Al<sub>6</sub>O<sub>12</sub>Te in R-3 by PET-OMat-S+D3(BJ) (machine-learned potential) → unit cell volume (hexagonal axes) 523.6 Å³, number of formula units Z 3
Bi<sub>2</sub>OSr<sub>4</sub> in I4/mmm by HSE06 → volume of the conventional unit cell (Z = 2) 442.1 Å³
LaNbO<sub>4</sub> in Cmmm by MACE-MPA-0 (machine-learned potential) → volume of the conventional unit cell 181.9 Å³, number of formula units Z 2, volume per atom 15.16 Å³
Ge<sub>2</sub>Si<sub>3</sub>Sn<sub>5</sub> in R3m by MACE-MPA-0 (machine-learned potential) → cell volume V (hexagonal axes) 841.0 Å³, number of formula units Z 3
Ta2CuPtAl4 in Cmmm by PET-OMat-S (machine-learned potential) → unit cell volume (Z = 2) 252.4 Å³
LaYSc2O6 in Cm by PET-OMAD-S (machine-learned potential) → unit cell volume 260.8 Å³, number of atoms in the cell 20
eta-AuSn<sub>4</sub> in Ccce by SevenNet-l3i5 (machine-learned potential) → volume of the unit cell (20 atoms) 526.7 Å³
BaBi<sub>2</sub>Ga<sub>2</sub>O<sub>7</sub> in R32 by r2SCAN → conventional cell volume (hexagonal axes) 669.9 Å³, number of atoms in the cell 36, volume per atom 18.61 Å³
SrPdZnGe2 in I-4m2 by r2SCAN+SOC → unit cell volume (10 atoms) 197.6 Å³
NaPr2IrO6 in P21/c by r2SCAN → unit-cell volume (Z = 2) 263.0 Å³
CdAg2 in Fd-3m by MACE-MPA-0 (machine-learned potential) → unit cell volume 489.2 Å³, number of formula units Z 8
FeScW in Imma by r2SCAN → volume of the conventional unit cell (Z = 4) 196.6 Å³